Within r2SCAN, Co2VPaH6 [R-3m, No. 166] is found to have a magnitude of the Pa spin magnetic moment with spin-orbit coupling of 0.21 μ_B, a magnitude of the V spin magnetic moment with spin-orbit coupling of 0.85 μ_B, a magnitude of the Co spin magnetic moment with spin-orbit coupling of 1.18 μ_B and a total spin moment (SOC included) of 3.94 μB per formula unit.

Within r2SCAN, a (010)-oriented surface of In4Au5Ni [C2/m, No. 12] (8.0 Å film) is found to have a surface energy σ of 0.8 J m⁻².